First-principles data

Crystal & Symmetry & Theory & Result \\
\hline
EuTa2O6 & P4/mmm & r2SCAN & formation energy relative to the convex hull 22 meV/atom; cohesive energy 7.17 eV per atom; D(E$_F$) 0.26 per eV per atom; Sommerfeld constant without mass enhancement 5.49 mJ/(mol K²); mass density 8.23 g/cm^3; SOC-corrected formation energy -3.261 eV per atom \\
Zn$_3$AuY$_4$ & P4/mmm & r2SCAN & formation energy relative to the convex hull 8 meV/atom; cohesive energy 3.56 eV per atom; D(E$_F$) 0.78 per eV per atom; Sommerfeld constant without mass enhancement 14.72 mJ/(mol K²); mass density 6.84 g/cm^3; SOC-corrected formation energy -0.532 eV per atom \\
FeNi2Zn & Pmmm & r2SCAN & formation energy relative to the convex hull 34 meV/atom; cohesive energy 4.01 eV per atom; D(E$_F$) 0.52 per eV per atom; Sommerfeld constant without mass enhancement 4.88 mJ/(mol K²); mass density 8.64 g/cm^3 \\
Ga$_2$Ni$_3$Ca & P6/mmm & r2SCAN & formation energy relative to the convex hull 0.0 meV/atom; cohesive energy 4.08 eV per atom; D(E$_F$) 0.28 per eV per atom; Sommerfeld constant without mass enhancement 3.96 mJ/(mol K²); mass density 6.65 g/cm^3 \\